DFT results

Task: estimate the r2SCAN+U result for rhombohedral NiSc2SnO6 (R3).
Answer: computed E_g of the non-polar reference phase 4.06 eV